{"formula": "La2Ni3AgGe4", "sg": "P-4m2", "xc": "r2SCAN", "average atomic basin volume of lanthanum from Bader analysis [Å³]": 20.9, "average atomic basin volume of nickel from Bader analysis [Å³]": 14.9, "average atomic basin volume of silver from Bader analysis [Å³]": 18.8, "average atomic basin volume of germanium from Bader analysis [Å³]": 18.5}
{"formula": "HfRh5Zn4", "sg": "P4/mmm", "xc": "r2SCAN", "average atomic basin volume of hafnium from Bader analysis [Å³]": 11.9, "average atomic basin volume of rhodium from Bader analysis [Å³]": 17.1, "average atomic basin volume of zinc from Bader analysis [Å³]": 10.9}
{"formula": "C13H16O3", "sg": "P2_1", "xc": "r2SCAN+rVV10", "average atomic basin volume of carbon from Bader analysis [Å³]": 9.2, "average atomic basin volume of hydrogen from Bader analysis [Å³]": 6.2, "average atomic basin volume of oxygen from Bader analysis [Å³]": 15.9}
{"formula": "Sr3CdTa2O9", "sg": "C2", "xc": "r2SCAN", "average atomic basin volume of strontium from Bader analysis [Å³]": 16.6, "average atomic basin volume of cadmium from Bader analysis [Å³]": 13.6, "average atomic basin volume of tantalum from Bader analysis [Å³]": 9.0, "average atomic basin volume of oxygen from Bader analysis [Å³]": 13.7}
{"formula": "LuRh", "sg": "Pm-3m", "xc": "r2SCAN", "average atomic basin volume of lutetium from Bader analysis [Å³]": 13.8, "average atomic basin volume of rhodium from Bader analysis [Å³]": 23.3}
{"formula": "K2LaUTe4", "sg": "P2/m", "xc": "r2SCAN+rVV10", "average atomic basin volume of potassium from Bader analysis [Å³]": 22.5, "average atomic basin volume of lanthanum from Bader analysis [Å³]": 23.8, "average atomic basin volume of uranium from Bader analysis [Å³]": 24.9, "average atomic basin volume of tellurium from Bader analysis [Å³]": 52.1}
{"formula": "MgZr2Pt", "sg": "P4mm", "xc": "r2SCAN", "average atomic basin volume of magnesium from Bader analysis [Å³]": 7.7, "average atomic basin volume of zirconium from Bader analysis [Å³]": 21.6, "average atomic basin volume of platinum from Bader analysis [Å³]": 29.8}
{"formula": "SrRh6Sn3Sb", "sg": "P-6m2", "xc": "r2SCAN", "average atomic basin volume of strontium from Bader analysis [Å³]": 17.9, "average atomic basin volume of rhodium from Bader analysis [Å³]": 18.9, "average atomic basin volume of tin from Bader analysis [Å³]": 18.7, "average atomic basin volume of antimony from Bader analysis [Å³]": 15.7}
{"formula": "Zn3GaAl3", "sg": "P63/m", "xc": "r2SCAN", "average atomic basin volume of zinc from Bader analysis [Å³]": 16.0, "average atomic basin volume of gallium from Bader analysis [Å³]": 19.1, "average atomic basin volume of aluminum from Bader analysis [Å³]": 14.1}
{"formula": "KPuO2(NO3)3", "sg": "C2/c", "xc": "r2SCAN+U", "average atomic basin volume of potassium from Bader analysis [Å³]": 20.6, "average atomic basin volume of plutonium from Bader analysis [Å³]": 14.3, "average atomic basin volume of nitrogen from Bader analysis [Å³]": 6.1, "average atomic basin volume of oxygen from Bader analysis [Å³]": 15.5}
{"formula": "BaNi2Rh", "sg": "R-3m", "xc": "r2SCAN", "average atomic basin volume of barium from Bader analysis [Å³]": 27.8, "average atomic basin volume of nickel from Bader analysis [Å³]": 15.7, "average atomic basin volume of rhodium from Bader analysis [Å³]": 23.2}
{"formula": "Y2Pd2Ga3", "sg": "C2/m", "xc": "r2SCAN", "average atomic basin volume of yttrium from Bader analysis [Å³]": 15.9, "average atomic basin volume of palladium from Bader analysis [Å³]": 22.5, "average atomic basin volume of gallium from Bader analysis [Å³]": 18.6}
{"formula": "LiCaMnH8", "sg": "I-4", "xc": "r2SCAN", "average atomic basin volume of lithium from Bader analysis [Å³]": 3.8, "average atomic basin volume of calcium from Bader analysis [Å³]": 13.2, "average atomic basin volume of manganese from Bader analysis [Å³]": 9.5, "average atomic basin volume of hydrogen from Bader analysis [Å³]": 8.2}
{"formula": "RbMn2PuI8", "sg": "P-3", "xc": "r2SCAN+U", "average atomic basin volume of rubidium from Bader analysis [Å³]": 37.0, "average atomic basin volume of manganese from Bader analysis [Å³]": 16.6, "average atomic basin volume of plutonium from Bader analysis [Å³]": 23.2, "average atomic basin volume of iodine from Bader analysis [Å³]": 54.5}
{"formula": "Ti4MoGa3", "sg": "I4/mmm", "xc": "r2SCAN", "average atomic basin volume of titanium from Bader analysis [Å³]": 11.2, "average atomic basin volume of molybdenum from Bader analysis [Å³]": 21.2, "average atomic basin volume of gallium from Bader analysis [Å³]": 19.4}
{"formula": "MgAg2ZnAl", "sg": "P3m1", "xc": "r2SCAN", "average atomic basin volume of magnesium from Bader analysis [Å³]": 6.4, "average atomic basin volume of silver from Bader analysis [Å³]": 26.0, "average atomic basin volume of zinc from Bader analysis [Å³]": 17.9, "average atomic basin volume of aluminum from Bader analysis [Å³]": 14.7}
{"formula": "La2SeS2", "sg": "Cmc21", "xc": "r2SCAN+rVV10", "average atomic basin volume of lanthanum from Bader analysis [Å³]": 21.5, "average atomic basin volume of selenium from Bader analysis [Å³]": 31.1, "average atomic basin volume of sulfur from Bader analysis [Å³]": 27.5}
{"formula": "Sr4PdCu3", "sg": "Pmm2", "xc": "r2SCAN", "average atomic basin volume of strontium from Bader analysis [Å³]": 23.1, "average atomic basin volume of palladium from Bader analysis [Å³]": 36.2, "average atomic basin volume of copper from Bader analysis [Å³]": 31.9}
{"formula": "ZnGe2F6", "sg": "C2/c", "xc": "r2SCAN", "average atomic basin volume of zinc from Bader analysis [Å³]": 8.8, "average atomic basin volume of germanium from Bader analysis [Å³]": 17.8, "average atomic basin volume of fluorine from Bader analysis [Å³]": 14.6}
{"formula": "Y2BiSb", "sg": "R-3m", "xc": "r2SCAN+rVV10", "average atomic basin volume of yttrium from Bader analysis [Å³]": 17.1, "average atomic basin volume of bismuth from Bader analysis [Å³]": 44.1, "average atomic basin volume of antimony from Bader analysis [Å³]": 42.9}
{"formula": "K4EuSi3O9", "sg": "Ama2", "xc": "r2SCAN", "average atomic basin volume of potassium from Bader analysis [Å³]": 19.1, "average atomic basin volume of europium from Bader analysis [Å³]": 18.7, "average atomic basin volume of silicon from Bader analysis [Å³]": 2.9, "average atomic basin volume of oxygen from Bader analysis [Å³]": 17.3}
{"formula": "silver thioarsenate", "sg": "P-43n", "xc": "r2SCAN", "average atomic basin volume of silver from Bader analysis [Å³]": 21.3, "average atomic basin volume of arsenic from Bader analysis [Å³]": 14.0, "average atomic basin volume of sulfur from Bader analysis [Å³]": 23.8}
{"formula": "CaPdAs2", "sg": "Cmcm", "xc": "r2SCAN", "average atomic basin volume of calcium from Bader analysis [Å³]": 13.9, "average atomic basin volume of palladium from Bader analysis [Å³]": 21.7, "average atomic basin volume of arsenic from Bader analysis [Å³]": 24.4}
{"formula": "Cs2LiCo(CN)6", "sg": "Fm-3m", "xc": "r2SCAN", "average atomic basin volume of cesium from Bader analysis [Å³]": 40.3, "average atomic basin volume of lithium from Bader analysis [Å³]": 3.2, "average atomic basin volume of cobalt from Bader analysis [Å³]": 7.6, "average atomic basin volume of carbon from Bader analysis [Å³]": 10.2, "average atomic basin volume of nitrogen from Bader analysis [Å³]": 21.9}